PBE predicts that PdTlY (P-62m) has a magnetic moment of 0.00 μB per formula unit.